First-principles data

With DFT (r2SCAN), we obtain for La5Si2O12 in C2/m a volume of the unit cell of 545.2 Å³ and a number of atoms in the cell of 38.
With r²SCAN+rVV10, we obtain for BaPdPtSb2 in I4/mmm a volume of the unit cell (20 atoms) of 486.2 Å³.
With DFT (r2SCAN), we obtain for Np₃CrNa₄N₈ in C2/m, No. 12 a volume of the unit cell of 435.2 Å³, a number of formula units Z of 2 and a volume per atom of 13.60 Å³.
Calculations on Zn₃MgS₄ in P4̄m2, No. 115 with DFT (r2SCAN) yield a volume of the unit cell (8 atoms) of 162.5 Å³ and a volume per atom of 20.31 Å³.
With r²SCAN+D4, we obtain for Sb₄Te₃S₃ in R3m, No. 160 a volume of the unit cell (hexagonal axes) of 859.2 Å³ and a number of formula units Z of 3.
Calculations on 2H-Ag with DFT (PBEsol) yield a volume of the unit cell (2 atoms) of 33.30 Å³.
With HISS, we obtain for Ag₃RbTe₂ in C2/m, No. 12 a volume of the unit cell (Z = 2) of 454.6 Å³.
With MACE-MPA-0 (machine-learned potential), we obtain for BiLa₆SbO₆ in Cm, No. 8 a volume of the unit cell (28 atoms) of 627.0 Å³.